- aluminum tetraoxycarbide (Al4CO4) in Cmc2_1, +4.5% [010]/[100] shear strain: GGA-PBEsol strong optical absorption onset E_onset at 10 μm⁻¹ 4.991 eV, reflectivity at 589 nm 9.964 %, n(589 nm) 1.923, Im(ñ) at 589 nm 0.000, n(193 nm) 2.367, Im(ñ) at 193 nm 0.778; vs experiment: unstrained Al4CO4 (orthorhombic): refractive index = 2.01 (at 589 nm, greatest principal value)